Computed values

Q: What does r2SCAN give for NiInCr4S8 in F-43m (at 600 K)?
A: The median mean free path of heat carriers is 47 nm, the median group velocity of heat-carrying phonons is 2.9 km/s and the κ-weighted median phonon relaxation time is 13 ps.

Task: estimate the r2SCAN result for DyCuS2 in Pnma, No. 62 (300 K).
Answer: median mean free path of heat carriers 31 nm, median group velocity of heat-carrying phonons 2.1 km/s and κ-weighted median phonon relaxation time 13 ps

Q: What does r2SCAN give for NaHoS2 in R-3m (at 300 K)?
A: The median mean free path of heat carriers is 21 nm, the median group velocity of heat-carrying phonons is 2.3 km/s and the κ-weighted median phonon relaxation time is 9.1 ps.

Q: What does r2SCAN+rVV10 give for Ba3MnUS6 in R-3c, No. 167 (300 K)?
A: The median mean free path of heat carriers is 38 nm, the median group velocity of heat-carrying phonons is 2.3 km/s and the κ-weighted median phonon relaxation time is 13 ps.

Q: What does r2SCAN give for layered double perovskite La2CuSnO6 (300 K)?
A: The median mean free path of heat carriers is 43 nm, the median group velocity of heat-carrying phonons is 2.7 km/s and the κ-weighted median phonon relaxation time is 12 ps.

Task: estimate the r2SCAN result for Mn2Hf3S8 in C2/m (at 600 K).
Answer: median mean free path of heat carriers 31 nm, median group velocity of heat-carrying phonons 2.3 km/s and κ-weighted median phonon relaxation time 11 ps

Task: estimate the r2SCAN result for Sc2Se3 in C2/c, No. 15 (300 K).
Answer: median mean free path of heat carriers 38 nm, median group velocity of heat-carrying phonons 2.4 km/s and κ-weighted median phonon relaxation time 14 ps

Task: estimate the r2SCAN result for Na2Tm2B2TeO10 in P21/c, No. 14 (300 K).
Answer: median mean free path of heat carriers 32 nm, median group velocity of heat-carrying phonons 2.7 km/s and κ-weighted median phonon relaxation time 9.6 ps